DFT results

[hybrid DFT (HSE06)] Te17Se12 in P1: calculated E_g (direct) = 1.02 eV
[hybrid DFT (HSE06)] PbMg2Cl6 in P-31m: calculated E_g (direct) = 5.31 eV, calculated SOC-corrected band gap = 4.24 eV, calculated smallest same-k valence-to-conduction gap with SOC = 4.24 eV
[hybrid DFT (HSE06)] Li2SnF6 in P4_2/mnm: calculated E_g (direct) = 7.72 eV, calculated SOC-corrected band gap = 7.72 eV, calculated smallest same-k valence-to-conduction gap with SOC = 7.72 eV
[hybrid DFT (HSE06)] K3Mg2MnF9 in P-3m1: calculated E_g (direct) = 5.85 eV
[hybrid DFT (HSE06)] Rb3Ce3PuS8 in R-3m: calculated E_g (direct) = 1.18 eV
[hybrid DFT (HSE06)] VO2(B) in C2/m: calculated E_g (direct) = 1.31 eV
[hybrid DFT (HSE06)] PbTeO3 in P4_1: calculated E_g (direct) = 4.13 eV, calculated SOC-corrected band gap = 3.62 eV, calculated smallest same-k valence-to-conduction gap with SOC = 3.83 eV
[hybrid DFT (HSE06)] KSb2F7 in P21/c: calculated E_g (direct) = 5.50 eV, calculated SOC-corrected band gap = 5.46 eV, calculated smallest same-k valence-to-conduction gap with SOC = 5.47 eV